Within GGA-PBEsol, the (101̄1) surface plane of Pt₄ZnSi₃ [R3] is found to have a surface energy σ of 0.82 J/m^2. A defect pair of interstitial H and a Ta atom occupying a Zr lattice site in baddeleyite (ZrO₂) was studied in PBE0, where its E_bind (Ta_Zr[1+] + Hᵢ[1+] ⇌ (Ta_Zr–Hᵢ)[2+], energy released on pairing) equals -0.11 eV, its E_bind (Ta_Zr[1+] + Hᵢ[1-] ⇌ (Ta_Zr–Hᵢ)[0], energy released on pairing) equals 0.47 eV and its E_bind (Ta_Zr[0] + Hᵢ[1-] ⇌ (Ta_Zr–Hᵢ)[1-], energy released on pairing) equals 0.13 eV.